compound; symmetry; method; result
tetragonal Cu2HgSiSe4; I-42m; HISS+SOC; "cell volume V 358.9 Å³; number of atoms in the cell 16"
CaFePtSi2; I-4m2; MS1; "cell volume V 160.4 Å³; number of formula units Z 2; volume per atom 16.04 Å³"
hexagonal MgCdCu3Ga; P63mc; hybrid DFT (HSE06); "cell volume V 180.6 Å³; number of formula units Z 2"
hexagonal ThAl3C3; P63/mmc; DFT (r2SCAN); "cell volume V 184.1 Å³; number of atoms in the cell 14; volume per atom 13.15 Å³"